crystal; space group; theory; remark; result
NbRu; R-3m; DFT-PBEsol; -; cell volume V (hexagonal axes, 6 atoms) 92.60 Å³
Li-Cu-Al compound Li2CuAl; P63/mmc; r2SCAN+rVV10; -; "cell volume V 133.4 Å³; number of atoms in the cell 8"
Pt2B; Pnnm; PET-OMat-S (machine-learned potential); -; cell volume V (6 atoms) 79.87 Å³
Ag15CuBe8Ge8O32; C2; hybrid DFT (HSE06); -; "cell volume V (Z = 2) 1510 Å³; volume per atom 11.80 Å³"
LiSbTeO6; P312; vdW-DF-cx; -; "cell volume V 111.1 Å³; number of atoms in the cell 9"
Mn2CSb; P63/mmc; HISS; doubtful: it relaxed to a cell whose proportions differ from the given one's by over 8%; "cell volume V (8 atoms) 133.9 Å³; volume per atom 16.74 Å³"
MoSi2-type Ti2Zn; -; DFT-PBE; -; "cell volume V 98.74 Å³; number of atoms in the cell 6; volume per atom 16.46 Å³"
Mn11Sn8; Pnma; DFT (r2SCAN); -; "cell volume V (76 atoms) 1433 Å³; volume per atom 18.85 Å³"